First-principles data

formula & space group & system & functional & mean electron effective mass [electron masses] \\
\hline
beta-Ge3N4 & P63/m & +2.4% shear strain between [1-100] and [11-20] & AM05 & 0.27 \\
Al₆AsSb₅ & Pmm2, no. 25 & - & DFT-r2SCAN & 0.24 \\